La3CuIn3Ge2 [P-62m] / DFT (r2SCAN) / unscreened intraband plasma energy 2.63 eV / smallest eigenvalue of the unscreened plasma frequency tensor 2.57 eV / lowest plasmon energy 12.86 eV / solar absorptance αs (opaque) 43 % / visible transmittance T_vis at a film thickness of 10 nm 19 % / hyperbolic spectral bandwidth Δ(ħω) 0.00 eV
Ga3Pt4Ca2 [Cmce] / DFT (r2SCAN) / unscreened intraband plasma energy 3.67 eV / smallest eigenvalue of the unscreened plasma frequency tensor 3.61 eV / lowest plasmon energy 13.27 eV / −Re(ε)/Im(ε) at a wavelength of 633 nm 0.46 / solar absorptance αs (opaque) 37 % / visible transmittance T_vis at a film thickness of 10 nm 31 %
Al2Ga3Sc [Cmmm] / DFT (r2SCAN) / unscreened intraband plasma energy 5.62 eV / smallest eigenvalue of the unscreened plasma frequency tensor 5.22 eV / lowest plasmon energy 14.77 eV / −Re(ε)/Im(ε) at a wavelength of 633 nm 0.38 / solar absorptance αs (opaque) 27 % / visible transmittance T_vis at a film thickness of 10 nm 10 %
AgPt2B [R-3m] / DFT (r2SCAN) / unscreened intraband plasma energy 4.97 eV / lowest plasmon energy 19.05 eV / −Re(ε)/Im(ε) at a wavelength of 633 nm 0.49 / solar absorptance αs (opaque) 42 % / visible transmittance T_vis at a film thickness of 10 nm 35 % / hyperbolic spectral bandwidth Δ(ħω) 0.00 eV
GaNiY2 [P4/mmm] / DFT (r2SCAN) / unscreened intraband plasma energy 3.47 eV / smallest eigenvalue of the unscreened plasma frequency tensor 2.49 eV / lowest plasmon energy 13.07 eV / solar absorptance αs (opaque) 45 % / visible transmittance T_vis at a film thickness of 10 nm 28 % / hyperbolic spectral bandwidth Δ(ħω) 0.00 eV
CuRh5Sc2B2 [P4/mbm] / DFT (r2SCAN) / unscreened intraband plasma energy 3.28 eV / smallest eigenvalue of the unscreened plasma frequency tensor 2.46 eV / solar absorptance αs (opaque) 44 % / visible transmittance T_vis at a film thickness of 10 nm 21 % / average interband contribution to Im(ε) in the 800–2500 nm range 28
Zr4Sc [Imma] / DFT (r2SCAN) / unscreened intraband plasma energy 2.83 eV / smallest eigenvalue of the unscreened plasma frequency tensor 1.91 eV / lowest plasmon energy 8.47 eV / solar absorptance αs (opaque) 40 % / visible transmittance T_vis at a film thickness of 10 nm 20 % / hyperbolic spectral bandwidth Δ(ħω) 0.00 eV
SrGaZr2N4 [Cmcm] / DFT (r2SCAN) / unscreened intraband plasma energy 2.80 eV / smallest eigenvalue of the unscreened plasma frequency tensor 1.17 eV / lowest plasmon energy 1.76 eV / onset of interband transitions 0.76 eV / width of the transparency window above the plasmon 1.57 eV / solar absorptance αs (opaque) 68 %